First-principles data

| Formula | Symmetry | System | Method | Remark | Result |
|---|---|---|---|---|---|
| V₂In₂N | R-3m, #166 | - | PET-MAD-S 1.6 (machine-learned potential) | - | lowest optical phonon at the zone centre (negative if imaginary) 59.97 cm⁻¹ |
| In₄GaP₂Sb₃ | R3m, #160 | - | DFT-PBEsol | - | lowest optical phonon at the zone centre (negative if imaginary) 26.13 cm⁻¹ |
| Sn₂Ge₂Se₃Te | Pm, #6 | +3% [010] uniaxial strain | rVV10 | - | lowest optical phonon at the zone centre (negative if imaginary) 21.25 cm⁻¹ |
| V2GaC | P63/mmc | - | SevenNet-0 (machine-learned potential) | - | lowest optical phonon at the zone centre (negative if imaginary) 63.20 cm⁻¹ |
| LiTaOsSi | F-43m | - | DFT-PBEsol | - | lowest optical phonon at the zone centre (negative if imaginary) 191.0 cm⁻¹; mean electronic relative permittivity 20.91; long-wavelength refractive index (mean over directions) 4.573; birefringence (extraordinary less ordinary index) 0.000 |
| GeSb₂S₂Te₂ | R3m, #160 | +3.6% [11-20]/[0001] shear strain | DFT (LDA) | - | lowest optical phonon at the zone centre (negative if imaginary) 32.84 cm⁻¹ |
| CdHg₃Te₄ | R3m, #160 | under an applied pressure of 2 GPa | GAM | - | lowest optical phonon at the zone centre (negative if imaginary) 17.39 cm⁻¹ |
| LiCu₃TiTe₄ | P-43m, #215 | - | DFT (r2SCAN) | - | lowest optical phonon at the zone centre (negative if imaginary) 59.90 cm⁻¹ |
| Sc2TiRh3 | P4/mmm | - | PET-OMat-S (machine-learned potential) | - | lowest optical phonon at the zone centre (negative if imaginary) 85.21 cm⁻¹ |
| CrCo₂ | P6₃/mmc, #194 | - | DFT-PBEsol | - | lowest optical phonon at the zone centre (negative if imaginary) 87.34 cm⁻¹ |
| Fe5Ni | P4/mmm | - | HISS | not the ground state; doubtful: the run may have ended in a false, metastable or unconverged electronic or spin state | lowest optical phonon at the zone centre (negative if imaginary) -455.6 cm⁻¹ |
| Ba₃Ga₂O₆ | I4/mmm, #139 | at the lattice parameters of Sr₃Ga₂O₆ | DFT (r2SCAN) | - | lowest optical phonon at the zone centre (negative if imaginary) 68.54 cm⁻¹ |